Calculated properties

compound & theory & interface energy [J/m²] \\
\hline
TaAl$_3$/4H-SiC(0001) & r²SCAN & 1.69 \\
Zr2Pd on β-Ga2O3(100) & r²SCAN & -3.13 \\